{"formula": "CoKO8S2", "sg": "P-1", "xc": "HSE06", "max. abs. magnetic moment per Co atom (within atomic spheres) [μB]": 3.14}
{"formula": "Ca15NiIr4O24", "sg": "C2", "xc": "HSE06", "max. abs. magnetic moment per Ni atom (within atomic spheres) [μB]": 1.69, "max. abs. magnetic moment per Ir atom (within atomic spheres) [μB]": 0.50}
{"formula": "Cl6Cs2NaU", "sg": "Fm-3m", "xc": "HSE06", "max. abs. magnetic moment per U atom (within atomic spheres) [μB]": 2.71}
{"formula": "CdNiO8S2", "sg": "P-3m1", "xc": "HSE06", "max. abs. magnetic moment per Ni atom (within atomic spheres) [μB]": 1.77}
{"formula": "CoCr3Li4O8", "sg": "P2/m", "xc": "HSE06", "max. abs. magnetic moment per Cr atom (within atomic spheres) [μB]": 2.44}
{"formula": "Ba2CuMgCr2F14", "sg": "C2/c", "xc": "HSE06", "max. abs. magnetic moment per Cr atom (within atomic spheres) [μB]": 2.41, "max. abs. magnetic moment per Cu atom (within atomic spheres) [μB]": 0.83}
{"formula": "Cl7In2Mn2Tl", "sg": "C2/m", "xc": "HSE06", "max. abs. magnetic moment per Mn atom (within atomic spheres) [μB]": 4.43}
{"formula": "manganese hexafluorozirconate", "sg": "C2/m", "xc": "HSE06", "max. abs. magnetic moment per Mn atom (within atomic spheres) [μB]": 4.24}